[HSE06 + SOC] CaMgSi (calcium magnesium silicide) in Pnma, orthorhombic, holes: Seebeck coefficient at 300 K (doping 1e+18 per cm³) = 366 μV/K, Seebeck coefficient at 300 K (doping 1e+19 per cm³) = 182 μV/K, Seebeck coefficient at 300 K (doping 1e+20 per cm³) = 78 μV/K, Seebeck coefficient at 300 K (doping 1e+21 per cm³) = 37 μV/K
[r2SCAN with HSE06 band edges] arsenopyrite-type RhP2 in P21/c, Rh vacancy: unpaired electrons (charge 0) = 1, unpaired electrons (charge -2) = 1
[r²SCAN] crystalline Hf gate electrode on HfSiO₄, with 2 O/nm² at the interface (remark: a learned potential made the glass; this method failed its lab check): effective work function = 3.935 eV
[r2SCAN+rVV10] BiS₃Y in P2₁/m, monoclinic, for T = 300 K: lattice thermal conductivity within one 100 nm grain (a) = 2.0 W/(m K), lattice thermal conductivity within one 100 nm grain (b) = 4.1 W/(m K), lattice thermal conductivity within one 100 nm grain (c) = 0.49 W/(m K)
[r²SCAN] AuTaTi in P4/nmm, tetragonal (remark: metallic, and in good metals electrons carry most of the heat): electronic thermal conductivity by Wiedemann Franz at 300 K = 24 W/(m K), bulk over shear modulus = 2.64, longitudinal sound speed = 4.31 km/s, transverse sound speed = 2.16 km/s, mean sound speed = 2.43 km/s, Debye temperature = 280 K, minimum lattice thermal conductivity = 0.72 W/(m K)
[r²SCAN] Ca₂Pd₂Zn₁₅ in R3̄m, rhombohedral: absorption of a small sphere in water (400 to 700 nm) = 16 μm²/μm³, absorption of a small sphere in water (700 to 1350 nm) = 2.5 μm²/μm³
[r²SCAN] MgN₄Zr₃ in Pm3̄m, cubic: shear modulus = 176 GPa, Young's modulus = 426 GPa
[r²SCAN] Sc2MnInC in P4/mmm: bulk modulus = 104 GPa
[r²SCAN] Fe₇Ge₄ in Cmcm, orthorhombic: formation energy = 0.03 eV per atom
[r²SCAN] GeInY₃ in Fmm2, orthorhombic: nearest neighbours (Y–Ge) = 2.90 Å, nearest neighbours (In–In) = 2.94 Å, nearest neighbours (Y–In) = 3.02 Å
[SevenNet-l3i5 (machine-learned potential)] alpha′-CoFe, Si substitutional on Fe, 1/16 substitution: substitution energy = -1.83 eV
[HISS] BaCuSbSe₃(010) surface in P2₁/m, monoclinic, 4.1 Å slab: computed smallest direct gap = 2.680 eV
[HSE03] Hf₂S₃Se₃Ti in P1, triclinic (remark: doubtful: it includes the strain energy of another functional's geometry): energy of mixing from Hf2TiSe6 and Hf2TiS6 in the R-3 structure = 0.065 meV/atom
[r2SCAN shifted to the HSE06 gap] Sr(NO₂)₂·H₂O in P2₁, monoclinic: refractive index at 589 nm (at 27° from c) = 1.57, refractive index at 589 nm (along b) = 1.60, refractive index at 589 nm (at 18° from a) = 1.65; vs experiment: Sr(NO2)2(H2O) (phase not stated): refractive index 1.589 (at 589 nm)
[r2SCAN+rVV10] ordered Cd₀.₈₇₅Zn₀.₁₂₅Te in F4̄3m, cubic, neutral Cd vacancy defect, lattice site 4a (0 0 0), μ_Cd at the Cd-rich limit: formation energy = 2.67 eV
[r2SCAN+rVV10] BiLiNpS₄ in Imma, orthorhombic: electrons per atom (filled shells, Bi 6s) = 2.0, band centre from the valence band top (filled shells, Bi 6s) = -9.92 eV, electrons per atom (filled shells, Bi 6p) = 2.1, electrons per atom (filled shells, Np 6d) = 2.3, electrons per atom (filled shells, Np 5f) = 3.9, band centre from the valence band top (filled shells, Np 5f) = -1.10 eV